Calculated properties

Within DFT (r2SCAN), SrZn3Ga (space group I4mm) is found to have an E_above_hull of 22 meV atom⁻¹, a cohesive energy Ec of 2.14 eV atom⁻¹, a Fermi-level density of states of 0.42 per eV per atom, a Sommerfeld constant without mass enhancement of 4.95 mJ/(mol K²) and a density of 5.85 g cm⁻³.
Within r2SCAN+rVV10, SrCa3Ni (space group Pmn21) is found to have an E_above_hull of 55 meV atom⁻¹, a cohesive energy Ec of 2.68 eV atom⁻¹, a Fermi-level density of states of 0.59 per eV per atom, a Sommerfeld constant without mass enhancement of 7.00 mJ/(mol K²) and a density of 2.42 g cm⁻³.
Within DFT (r2SCAN), MnSbSe (space group P2_1/c) is found to have an E_above_hull of 216 meV atom⁻¹, a cohesive energy Ec of 3.18 eV atom⁻¹, a Fermi-level density of states of 0.24 per eV per atom, a Sommerfeld constant without mass enhancement of 1.68 mJ/(mol K²), a density of 5.92 g cm⁻³ and an E_form (SOC) of -0.410 eV atom⁻¹.
MnNi12Ga3 (space group P4/mmm) was studied in DFT (r2SCAN), where its E_above_hull equals 5 meV atom⁻¹, its cohesive energy Ec equals 4.48 eV atom⁻¹, its Fermi-level density of states equals 0.54 per eV per atom, its Sommerfeld constant without mass enhancement equals 20.5 mJ/(mol K²) and its density equals 9.05 g cm⁻³.